With r²SCAN, we obtain for 3R-InCuO$_{2}$ a unit cell volume (hexagonal axes, Z = 3) of 164.1 Å³. Calculations on Li$_{3}$CuO$_{2}$ in P4$_{2}$/mnm with r²SCAN yield a unit cell volume (12 atoms) of 127.1 Å³ and a volume per atom of 10.59 Å³. With HSE06, we obtain for Mg2HgZnSe3S in Cm a unit cell volume of 404.2 Å³ and a number of formula units Z of 2. Calculations on Sc2Ag in I4/mmm with r²SCAN yield a unit cell volume (Z = 2) of 131.8 Å³ and a volume per atom of 21.97 Å³. Calculations on SrNiGe2 in R-3m with r²SCAN yield a unit cell volume (hexagonal axes) of 242.6 Å³, a number of formula units Z of 3 and a volume per atom of 20.22 Å³. Calculations on Al$_{2}$Ga$_{3}$P$_{5}$ in R3m with GFN1-xTB (tight binding) yield a unit cell volume (hexagonal axes) of 661.0 Å³ and a number of formula units Z of 3. Calculations on LaZrNO$_{2}$ in I2$_{1}$2$_{1}$2$_{1}$ with MACE-MPA-0 (machine-learned potential) yield a unit cell volume of 289.1 Å³ and a number of atoms in the cell of 20. With r²SCAN, we obtain for Ga$_{2}$Se$_{2}$S$_{3}$ in Cm a unit cell volume of 322.3 Å³ and a number of atoms in the cell of 14. With PBE0, we obtain for Li2O2 in P-6m2 a unit cell volume of 32.80 Å³ and a number of formula units Z of 1. Calculations on MnNi$_{6}$Hg in P4/mmm with SevenNet-l3i5 (machine-learned potential) yield a unit cell volume (Z = 1) of 96.32 Å³ and a volume per atom of 12.04 Å³. Calculations on Au$_{2}$IrO$_{3}$ in P2 with r²SCAN yield a unit cell volume of 645.6 Å³ and a number of formula units Z of 8. With r²SCAN, we obtain for FeRh$_{2}$S$_{4}$ in Fd$\bar{3}$m a unit cell volume of 963.8 Å³ and a number of formula units Z of 8. Calculations on Sc6Cu4AlIn in I4/mmm with r²SCAN yield a unit cell volume of 438.8 Å³, a number of formula units Z of 2 and a volume per atom of 18.28 Å³. Calculations on YGeN2 in Pmm2 with r²SCAN yield a unit cell volume of 110.3 Å³, a number of atoms in the cell of 8 and a volume per atom of 13.79 Å³. Calculations on Bi$_{5}$Rh$_{2}$O$_{12}$ in C2/m with r²SCAN yield a unit cell volume (Z = 2) of 536.6 Å³. Calculations on InGa3N4 in Cm with PET-MAD-S 1.6+D3(BJ) (machine-learned potential) yield a unit cell volume of 391.7 Å³ and a number of formula units Z of 4.